Simulation summary

r²SCAN gives GaMgZn3 (space group P21/m) a resistivity times mean free path along worst axis of 22.5 ×10⁻¹⁶ Ω m².
rev-vdW-DF2 predicts that Zr2TiSn2Se10 (space group P3m1) (-2.4% uniaxial strain along [1-100], other dimensions held) has an energy relative to the unstrained cell of 5.025 meV/atom and a uniaxial stress, positive in tension of -2.606 GPa.
r²SCAN+rVV10 with HSE06 band edges gives P63/mcm Y5Ge3(10-10) on C2/m BaBiO3(010) (remark: this method failed a lab check: a barrier's change between two metals on one substrate) an electron barrier of -0.54 eV and a hole barrier of 1.13 eV.
r²SCAN gives Ca3In2Pd2 (space group Pbcm) a mean Bader basin volume (Ca) of 15.5 Å³, a mean Bader basin volume (Pd) of 30.3 Å³ and a mean Bader basin volume (In) of 34.2 Å³.
r²SCAN predicts that BaIrSn5 (space group P4/mmm) has an interband ε2 (0.5 eV) of 66, an interband ε2 (0.75 eV) of 53, an interband ε2 (1 eV) of 49, an interband ε2 (1.25 eV) of 35, an interband ε2 (1.5 eV) of 29 and an interband ε2 (2 eV) of 24.
r²SCAN+rVV10 predicts that the W(110)–Zr-terminated SrZrO3(101) interface (remark: this method failed a lab check: a work of adhesion's change between two substrates) has a work of separation of 1.94 J/m², a work of adhesion (at most twice the metal's surface energy) of 1.94 J/m² and a contact angle of 120 degrees.
r²SCAN predicts that AgCuLa2O2Te2 (space group P-4m2) has a static dielectric constant of 21.0.
r²SCAN predicts that half-Heusler ErAuSn (space group F-43m) (at 300 K) has a cubic forces at classical thermal displacements percent of harmonic of 16, a four phonon percent of heat carrying phonons scattering of 7 and a tunnelling percent of conductivity of 1.
r²SCAN predicts that zirconium disilicide (space group Cmcm) has a resistivity rise at 300 K of 0.41 % per K, a resistivity at 77 K of 1.4 μΩ cm, a resistivity of 8nm wire along best of three axes at 300 K of 32 μΩ cm, a current weighted mean free path at 300 K of 15 nm, a Drude lifetime at 300 K of 21 fs and an electronic thermal conductivity by Wiedemann Franz at 300 K of 43 W/(m K).
r²SCAN shifted to the HSE06 gap gives GaN3Sr3 (space group R3m) a calculated onset above band gap of 0.34 eV, an onset of direct absorption at 10 per μm of 3.33 eV, a direct absorption at 589 nm of 0.11 per μm and an efficiency of an ideal solar cell 0.5 μm thick by direct absorption of 14.9 %.
r²SCAN+rVV10 gives MgRaS2 (space group Pmmn) a field gradient Vzz (Ra) of -5.02 ×10²¹ V/m², a field gradient's asymmetry (Ra) of 0.46, a field gradient Vzz (Mg) of 0.50 ×10²¹ V/m², a field gradient's asymmetry (Mg) of 0.39, a quadrupole coupling size (Mg) of 2.42 MHz and a highest NQR line (Mg) of 0.706 MHz.
r²SCAN + spin-orbit coupling predicts that positive charge carriers (holes) in BeCdSe2 (space group I-42d) has a highest power factor over relaxation time (with a coefficient of at least 100 microvolt per K, 300 K) of 7.9 ×10¹⁰ W/(m K² s).
r²SCAN+rVV10 predicts that AuBa6N (space group P-31m) has a magnetic moment of 0.20 μB per atom.
r²SCAN predicts that BaCdO8S2 (space group C2/m) has an energy above hull of 28 meV/atom, a cohesive energy of 4.61 eV/atom and a density of 4.05 g/cm³.
r²SCAN+rVV10 gives 2H-NbS2 (space group P63/mmc) a states at the Fermi level of 0.63 per eV per atom.
HSE06 + spin-orbit coupling predicts that AlGeLi (space group F-43m) has a undoped Seebeck coefficient (300 K) of -13 μV/K, a undoped Seebeck coefficient (600 K) of 4 μV/K and a undoped Seebeck coefficient (900 K) of 14 μV/K.